compound & symmetry & experiment & method & result \\
\hline
Co$_2$FeB & Pnma & - & r2SCAN meta-GGA & shear modulus 112 GPa; Young's modulus 290 GPa \\
CeB2 & P6/mmm & - & r2SCAN meta-GGA & shear modulus 140 GPa; Young's modulus 322 GPa \\
CrAu8 & I4/mmm & - & r2SCAN meta-GGA & shear modulus 21.4 GPa; Young's modulus 61.2 GPa; Poisson ratio 0.43; density 17.3 g/cm³; hydrostatic bulk modulus 148 GPa; universal anisotropy index 0.80 \\
Bi$_3$Ba$_5$F & I4/mcm & - & r2SCAN+rVV10 & shear modulus 18.3 GPa; Young's modulus 45.1 GPa; Poisson ratio 0.23; density 6.27 g/cm³; hydrostatic bulk modulus 27.9 GPa; universal anisotropy index 0.25 \\
MnFeGa2Rh4O12 & P1 & - & r2SCAN+U & shear modulus 82 GPa; Young's modulus 220 GPa \\
Pt$_2$PdSc$_4$ & I4/mmm & - & r2SCAN meta-GGA & shear modulus 46 GPa; Young's modulus 121 GPa \\
NiGeS$_3$ & C2/m & - & r2SCAN+rVV10 & shear modulus 16.4 GPa; Young's modulus 41.6 GPa; Poisson ratio 0.27; density 3.74 g/cm³; hydrostatic bulk modulus 21.8 GPa; universal anisotropy index 6.4 \\
V$_6$MgO$_{15}$ & P1 & - & r2SCAN+U & shear modulus 43.5 GPa; Young's modulus 113 GPa; Poisson ratio 0.30; density 3.69 g/cm³; hydrostatic bulk modulus 85.0 GPa; universal anisotropy index 0.92 \\
NH$_4$BAsO$_4$F & Cc & - & r2SCAN+rVV10 & shear modulus 25.8 GPa; Young's modulus 64.2 GPa; Poisson ratio 0.24; density 2.80 g/cm³; hydrostatic bulk modulus 39.1 GPa; universal anisotropy index 0.50 \\
YAgCr2O8 & I-4m2 & - & r2SCAN meta-GGA & shear modulus 28.8 GPa; Young's modulus 78.6 GPa; Poisson ratio 0.37; density 4.44 g/cm³; hydrostatic bulk modulus 96.0 GPa; universal anisotropy index 3.4 \\
Hg$_2$SiSe$_4$ & I-4 & - & r2SCAN meta-GGA & shear modulus 18 GPa; Young's modulus 46 GPa \\
Tl4GeS4 & Cc & Tl4GeS4 (monoclinic): density = 6.83 g/cm³ (X-ray density) & r2SCAN+rVV10 & shear modulus 6.8 GPa; Young's modulus 18.7 GPa; Poisson ratio 0.37; density 6.88 g/cm³; hydrostatic bulk modulus 23.0 GPa; universal anisotropy index 2.4 \\